First-principles data

Q: What does r2SCAN+rVV10 give for RbY2AgSe4 [Cmcm]?
A: The electron effective mass is 0.78 m_e.